Simulation summary

compound  symmetry  system  functional  remark  net moment [μB/atom]
Sc2SnSb2S8  #12  -  HSE06+D3  -  0.00
Zr2CN  C2/m  -  r2SCAN  -  0.00
RbPdPuTe3  P21/m  -  r2SCAN+rVV10  -  0.00
PbMn2SnO8  #65  -  r2SCAN+U  -  0.00
Cs2LiAmCl6  Fm-3m  -  r2SCAN+rVV10  -  0.60
Sr2SmMgN3  #12  -  r2SCAN  4f moments left out  0.00
Rb2Np2Se5  #64  -  r2SCAN+rVV10  -  0.67
NiIn2O5  #148  -  r2SCAN+U  -  0.00
TiIn2AlO6  #146  (0001) biaxial strain, ε∥ = +2%, ε⊥ = 0  LAK  -  0.09
VSnSe4  C2/m  -  r2SCAN+rVV10  -  0.18
EuNi2P2  #139  -  r2SCAN  -  0.00
VSnS4  P2/c  sheet, 1 layer  LDA  -  0.16